First-principles data

We ran r2SCAN+rVV10 on Sn-119 Mossbauer data on tetragonal PbSnSe₂ in P4/mmm and found that its Sn Mössbauer isomer shift with respect to CaSnO₃ or SnO₂ is 3.72 mm/s and its EFG asymmetry parameter η at the Sn site is 0.00.

We ran r2SCANh, of the electrons alone, at long wavelengths on monoclinic AcSiS₃ in P2₁/c and found that its linear birefringence is 0.016 and its refraction index is 2.264.

We ran HSE06+SOC on holes in orthorhombic diindium trioxide (In₂O₃) in Pnma and found that its 300 K Seebeck coefficient when doped to 1e+18 carriers per cubic centimeter is 660 μV/K, its 300 K Seebeck coefficient when doped to 1e+19 carriers per cubic centimeter is 463 μV/K, its 300 K Seebeck coefficient when doped to 1e+20 carriers per cubic centimeter is 273 μV/K and its 300 K Seebeck coefficient when doped to 1e+21 carriers per cubic centimeter is 122 μV/K.

When monoclinic K₂H₂P₂O₆·2H₂O in P2₁/c is calculated with DFT-r2SCAN, the convex hull distance ΔE_hull is 57 meV per atom, the atomization energy per atom is 4.20 eV atom⁻¹ and the density ρ is 2.16 g/cc.

When trigonal Hf₂WS₃Se₃ in P3m1 is calculated with rVV10, the density ρ is 7.114 g/cc, the average nearest-neighbor distance ⟨d_NN⟩ is 2.589 Å, the a-axis length is 3.617 Å, the unit-cell parameter c is 18.01 Å and the mean W-site bond distance (CN = 6) is 2.507 Å.

We ran r2SCAN with HSE06 band edges on a Eu atom occupying a La lattice site in monoclinic lanthanum pyrosilicate (La₂Si₂O₇) in C2/m and found that its unpaired-electron count n_unp at a net charge of +1 is 5, its unpaired-electron count n_unp at a net charge of 0 is 6 and its unpaired-electron count n_unp at a net charge of -1 is 7.

We ran r2SCAN+rVV10 on orthorhombic GaAlS₃ in Cmc2₁ (at 600 kelvin) and found that its lattice thermal conductivity along the a axis is 5.7 W/(m·K), its b-direction phonon thermal conductivity k_ph is 0.89 W/(m·K) and its phonon thermal conductivity parallel to c is 5.7 W/(m·K).

We ran r2SCAN+rVV10 on Sb-121 Mossbauer data on monoclinic Bi₁₁Sb in Cm and found that its isomer shift (IS) at the Sb site relative to InSb is -2.40 mm/s, its quadrupole coupling eQV_zz at the Sb site is 2.42 mm/s and its electric field gradient V_zz at Sb is -5.51 ×10²¹ V/m².

When monoclinic Li₂Ba₃(O₂)₄ in C2/c is calculated with DFT-HSE06, the net magnetization is 0.00 μ_B/atom.

When the (100) surface of BaLaMgRuO6 in I-4 is calculated with DFT-r2SCAN, the γ_surf is 1.25 J/m2.

We ran r2SCAN+rVV10 shifted to the HSE06 gap on orthorhombic AgSbSCl₂ in Cmcm and found that its calculated optical absorption onset relative to E_g is 0.64 eV, its absorption threshold for vertical transitions at α = 10 μm⁻¹ is 3.08 eV, its optical absorption coefficient for vertical transitions at a wavelength of 589 nm is 0.41 per μm and its maximum theoretical PV efficiency for a 0.5-micrometer-thick absorber (direct absorption only) is 13.4 %.

When monoclinic indium digermanate is calculated with DFT-r2SCAN, the heat of formation is -1.84 eV atom⁻¹.

We ran DFT-r2SCAN on orthorhombic LiAgS in Cmme and found that its convex hull distance ΔE_hull is 0.0 meV per atom, its atomization energy per atom is 3.29 eV atom⁻¹ and its density ρ is 4.27 g/cc.

When trigonal SrHfTeO₆ in P312 is calculated with DFT-r2SCAN, the average volume per atom is 14.8 Å³/atom.

We ran DFT-r2SCAN on triclinic bismuth orthotantalate (BiTaO₄) in P1̄ and found that its shear elastic modulus is 58.6 GPa, its Young modulus is 148 GPa, its negative ratio of transverse to axial strain is 0.26, its density ρ is 9.23 g/cc, its bulk modulus (K) is 101 GPa and its universal elastic anisotropy (A_U) is 0.58. In the lab, BiTaO4 (phase not stated) shows a density of 9.149 g/cm³ (from XRD lattice parameters).

We ran DFT-r2SCAN on trigonal Ra₃ZnNb₂O₉ in P3̄m1 and found that its m_e* in the ab plane is 1.1 m₀ and its effective mass of electrons along the crystallographic c axis is 2.2 m₀.